PBEsol run on La8V7WO32 (P1) finished: unit cell volume (48 atoms) = 657.1 Å³
r2SCAN run on Y7B (P21, #4) finished: unit cell volume = 494.7 Å³, number of formula units Z = 2, volume per atom = 30.92 Å³
r2SCAN+rVV10 run on HgCa2N (Cmcm, #63) finished: unit cell volume = 335.2 Å³, number of formula units Z = 4
r2SCAN run on Hf2AlNaO6 (R3, #146) finished: unit cell volume (hexagonal axes) = 343.7 Å³, number of atoms in the cell = 30
r2SCAN run on TbPt2In (P63/mmc) finished: unit cell volume = 161.8 Å³, number of formula units Z = 2
LAK run on Sr2RbCsP2 (P4mm, #99) finished: unit cell volume (6 atoms) = 230.5 Å³
r2SCAN+D3(BJ) run on C4H12Br4FeAs (F-43m, #216) finished: unit cell volume (88 atoms) = 1334 Å³, volume per atom = 15.16 Å³
Vashishta (force field) run on alpha-cristobalite silicon dioxide (P41212, #92) finished: unit cell volume = 162.6 Å³, number of formula units Z = 4, volume per atom = 13.55 Å³